| Crystal | Space group | Theory | Remark | Result |
|---|---|---|---|---|
| HfZrTi2Ni4Si4 | Cm | SevenNet-l3i5 (machine-learned potential) | doubtful: it relaxed to a cell whose proportions differ from the given one's by over 8% | conventional cell volume 349.0 Å³; number of formula units Z 2 |
| ScY2N3 | Immm, orthorhombic | GGA-PBEsol | - | cell volume V 159.5 Å³; number of atoms in the cell 12 |
| CaY3CuAu3GaSi3 | P63/mmc | r²SCAN | - | cell volume (Z = 2) 492.7 Å³ |
| LiMg4As3 | P-6m2, hexagonal | revPBE | - | cell volume 182.5 Å³; number of atoms in the cell 8; volume per atom 22.82 Å³ |
| Al3PAs2 | P3m1, trigonal | MACE-MPA-0+D3(BJ) (machine-learned potential) | - | cell volume V 130.9 Å³; number of atoms in the cell 6; volume per atom 21.82 Å³ |
| Ag3AsS3 | P213, cubic | r²SCAN | - | unit cell volume 671.2 Å³; number of formula units Z 4 |
| ScNbCS | R3m, rhombohedral | GGA-PBEsol | - | unit cell volume (hexagonal axes) 167.3 Å³; number of formula units Z 3 |
| KScTi2O6 | P4/mmm, tetragonal | DFT-LDA | - | cell volume V (10 atoms) 108.4 Å³ |
| Cd3Zn2S3Se2 | R3m | GGA-PBEsol | - | conventional cell volume (hexagonal axes, 30 atoms) 711.5 Å³ |
| TiTaWMo | Cmm2 | AM05 | - | unit cell volume 127.1 Å³; number of formula units Z 2; volume per atom 15.88 Å³ |
| hexagonal CdSe | - | HSEsol | - | volume of the unit cell (Z = 2) 111.7 Å³; volume per atom 27.93 Å³ |
| MgMnHfSe4 | Imma | r²SCAN | - | volume of the conventional unit cell (28 atoms) 689.4 Å³ |
| Mn3SbTe2 | P63/mmc, hexagonal | r²SCAN | - | unit cell volume 285.4 Å³; number of formula units Z 2 |
| Ta2Cr3Ge | R-3m, rhombohedral | r²SCAN | - | cell volume V (hexagonal axes) 250.4 Å³; number of formula units Z 3 |
| TiVRhPt | Pmmm, orthorhombic | MACE-MPA-0 (machine-learned potential) | - | volume of the conventional unit cell (Z = 1) 58.70 Å³; volume per atom 14.67 Å³ |
| ordered Sn0.125Ge0.125Si0.75O2 | Immm, orthorhombic | GGA-PBEsol | - | unit cell volume (48 atoms) 411.5 Å³; volume per atom 8.573 Å³ |